DFT results

| Formula | Symmetry | Theory | E_hull [meV atom⁻¹] | Cohesive energy [eV/atom] | N(EF) [per eV per atom] | Bare Sommerfeld coefficient [mJ/(mol K²)] | Crystallographic density Dx [g/cc] | Formation energy E_f calculated with spin–orbit coupling (SOC) [eV/atom] |
|---|---|---|---|---|---|---|---|---|
| Sc3Zr3PdTe2 | P-62m | r2SCAN | 60 | 4.94 | 0.95 | 20.16 | 6.56 | -0.733 |